First-principles data

crystal  theory  remark  static permittivity of the film along the normal
orthorhombic SrZrO3 (010)/Fe (100)  r²SCAN+rVV10  it rests on a soft mode; this method missed its lab check  34.4